Calculated properties

monoclinic Cd6 S5 Se1 (space group No. 8) / DFT-PBEsol / cell volume (24 atoms): 608.5 Å³